{"compound": "tetragonal InAl2BN4", "space_group": "P-42m, No. 111", "system": "(001)-plane biaxial strain: +3%", "method": "hybrid DFT (HSE06)", "theoretical band gap [eV]": 3.0}
{"compound": "C26H22Ag2F14O4S2", "space_group": "P-1", "method": "hybrid DFT (HSE06)", "theoretical band gap [eV]": 4.3}
{"compound": "rhombohedral Rb2FeTe3O12", "space_group": "R-3m, No. 166", "method": "DFT (r2SCAN)", "theoretical band gap [eV]": 0.3}
{"compound": "monoclinic Pd2AuTe6", "space_group": "C2/m, No. 12", "method": "rev-vdW-DF2", "theoretical band gap [eV]": 0.0}
{"compound": "monoclinic LaAlSe2", "space_group": "Cm, No. 8", "method": "DFT (PBEsol)", "theoretical band gap [eV]": 0.2}
{"compound": "monoclinic CdHg3O4", "space_group": "Pm, No. 6", "system": "(010)-plane biaxial strain: +1%", "method": "HSEsol+SOC", "theoretical band gap [eV]": 1.2}
{"compound": "Y3Sc7", "space_group": "C2/m", "method": "DFT (r2SCAN)", "theoretical band gap [eV]": 0.0}
{"compound": "tetragonal Sc5Ir4Al", "space_group": "P4/mmm, No. 123", "method": "DFT (r2SCAN)", "theoretical band gap [eV]": 0.0}
{"compound": "TiFeRhAl", "space_group": "F-43m", "method": "hybrid DFT (HSE06)", "theoretical band gap [eV]": 1.3}
{"compound": "Mg2CdZnS4", "space_group": "P3m1", "method": "DFT-LDA", "theoretical band gap [eV]": 1.7}
{"compound": "orthorhombic La3PtGa10", "space_group": "Pmmm, No. 47", "method": "DFT (r2SCAN)", "theoretical band gap [eV]": 0.0}
{"compound": "Ba2RhCu2", "space_group": "R-3m", "method": "hybrid DFT (HSE06)", "theoretical band gap [eV]": 0.0}